K2AuBr7 (I4/mmm) | r²SCAN+rVV10 | effective mass of holes in the a–b plane: 2.3 m_e | hole eff. mass (c direction): 0.15 m_e
MgNdCsTe3 (Cmcm) | r²SCAN+rVV10 (remark: 4f levels left out) | convex hull distance ΔE_hull: 0.0 meV per atom | ρ: 4.91 g/cm^3 | formation energy per atom including spin-orbit coupling: -1.461 eV atom⁻¹
LiCuAl2Se4 (I-4) | HSE06 hybrid DFT | cell parameter a: 5.724 Å | length of lattice vector c: 10.96 Å | ρ: 4.071 g/cm^3 | mean NN distance: 2.421 Å
FeThH6 (R-3m) | r2SCAN meta-GGA | calculated minimum direct band gap: 2.14 eV | calculated Eg^SOC: 1.86 eV
lithium copper pyrophosphate (C2/c), at 300 K | r2SCAN meta-GGA | median speed of heat-carrying phonons: 2.7 km s⁻¹
BeZn4SeTe4 (Imm2) | r2SCAN meta-GGA | d_max from Zn to its first coordination shell: 2.630 Å
Ta5Pd2 (I4/mmm), +2.4% uniaxial strain along [100] | MS1 | mean density of states in a window of roughly ±0.2 eV centred on EF: 0.853 states/eV per atom
YLiSiO4 (P21/c), at 300 K | r2SCAN meta-GGA | κL along a in a single 100 nm grain: 5.5 W m-1 K-1 | κL along b in a single 100 nm grain: 4.4 W m-1 K-1 | grain-interior phonon thermal conductivity parallel to c at 100 nm grain size: 4.0 W m-1 K-1